C14H8CuN6O2 (No. 2); r2SCAN+rVV10; O quadrupolar coupling constant CQ (absolute value): 12.4 MHz; O NQR frequency ν_NQR (highest line): 3.32 MHz
trigonal Ti3O (0001)/cubic LaP (100); r2SCAN+rVV10 with HSE06 band edges (remark: this method failed a lab check: a barrier's change between two metals on one substrate); electron injection barrier: -0.496 eV; hole injection barrier: 0.570 eV
Ti6MoAl3 (No. 11); r²SCAN; closest Ti–Mo contact distance: 2.62 Å; closest Ti–Al contact distance: 2.71 Å; nearest-neighbour Ti–Ti distance: 2.80 Å
Zr5VC6 (P-3m1); HSEsol; DOS within ~0.4 eV of EF: 0.194 states/eV per atom
Ba2AlGeP (No. 11), at 600 kelvin; r2SCAN+rVV10; κL along a: 0.70 W m⁻¹ K⁻¹; b-axis lattice thermal conductivity: 1.8 W m⁻¹ K⁻¹; lattice thermal conductivity along [001]: 0.73 W m⁻¹ K⁻¹
CaMgPH (No. 166), +2% equibiaxial strain in (0001); r²SCAN; electron effective mass m*: 0.49 mₑ
AgGe2Te3 (No. 71); r2SCAN+rVV10; G: 27.1 GPa; E-modulus: 70.9 GPa; Poisson's coefficient ν: 0.31; mass per unit volume: 6.99 g/cc; B: 60.6 GPa; A^U: 0.78
SrLa (No. 129); r²SCAN; mean atomic volume: 46.8 Å3/atom
Zr2TaZn6 (No. 191); r²SCAN; ρλ along the worst axis: 19.4 ×10⁻¹⁶ Ω m²
La3EuHf4O14 (R-3m); HSE06; calculated lowest direct bandgap: 2.95 eV
SrAu4ZnIn (No. 119); r²SCAN; per-atom electron population of the occupied Au(5d) states: 9.8; gold 5d band centre (filled states only, Fermi level at zero): -4.71 eV; per-atom electron population of the occupied Zn(3d) states: 10; zinc 3d band centre (filled states only, Fermi level at zero): -7.71 eV; per-atom electron population of the occupied In(5s) states: 1.4; indium 5s band centre (filled states only, Fermi level at zero): -6.30 eV
zinc-blende ZnTe (110)/rhombohedral RbTmO2 (0001) stack, fit 2; r2SCAN+rVV10; work per unit area to separate the interface into two free surfaces: 0.241 J/m^2; shortest distance across the interface: 3.67 Å; interface dipole potential step ΔV: 1.80 eV
P63/mmc PtSn(10-10) on P-3m1 La2O2Se(01-11); r2SCAN+rVV10; shortest distance across the interface: 2.10 Å; interface dipole potential step ΔV: 1.07 eV
LiTaO3 (No. 2); r²SCAN; elastic tensor component C24: -21.8 GPa; elastic tensor component C25: 6.3 GPa; elastic tensor component C26: 9.0 GPa; elastic tensor component C34: 19.1 GPa; elastic tensor component C35: 6.0 GPa; elastic tensor component C36: 8.8 GPa
Co3PdPt4 (No. 65); r²SCAN; volume scaling exponent of the magnetic moment: 0.19; B: 213 GPa
NiCoTe2 (P-4m2); r2SCAN+rVV10; largest on-site spin moment (sphere-integrated): 1.64 μ_B
RbIn2Sn2Cl7 (No. 44); r2SCAN+rVV10; electron effective mass m*: 1.70 mₑ
Hf6RuAl2 (No. 189); r²SCAN; formation enthalpy: -0.38 eV atom⁻¹
Ra2In2O5 (No. 46), vanadium at the indium position, Wyckoff position 4b at (0.25, 0.56, 0.02); r2SCAN with HSE06 band edges (remark: further charges may be stable); zero-phonon line for hole capture in charge state +1: 1.56 eV; reorganization energy for hole capture by the q = +1 defect: 0.88 eV; mean phonon energy Eph for capture of a hole by the +1 charge state: 75 meV; lower bound on the electron–phonon coupling strength (Huang–Rhys S) for hole capture at defect charge +1: 11.7
BaAg2NiF6 (No. 14); HSE06; ion-clamped dielectric constant: 2.59; RI: 1.61; Δn: 0.023; sub-bandgap reflectance: 0.054; αel: 12.6 Å³ per formula unit
HfGa2 (No. 191); RPA@r2SCAN; formation enthalpy: -0.32 eV atom⁻¹
CaMg2Al2N4 (No. 8); r²SCAN; hole effective mass (harmonic mean over directions): 1.130 mₑ
YPd2CuAl4 (No. 166); r²SCAN; per-atom electron population of the occupied Y(4d) states: 2.1; yttrium 4d band centre (filled states only, Fermi level at zero): -1.73 eV; per-atom electron population of the occupied Pd(4d) states: 9.3; palladium 4d band centre (filled states only, Fermi level at zero): -4.07 eV; per-atom electron population of the occupied Cu(3d) states: 9.7; copper 3d band centre (filled states only, Fermi level at zero): -4.02 eV
W2Al5 (P4/mbm); r²SCAN; hyperbolic window width: 0.00 eV; avg. Im ε_inter for λ from 800 to 2500 nm: 44